{"formula": "YScCSe", "sg": "P-3m1", "xc": "DFT-r2SCAN", "atomic volume [Å3/atom]": 18.3}